Simulation summary

formula & symmetry & case & method & empty surface states below conduction bottom [eV] & tensile surface stress averaged over directions [N/m] \\
\hline
Sr2Sn & Pnma & (101) surface, ending in Sn over Sr & r²SCAN & 0.14 & 0.0 \\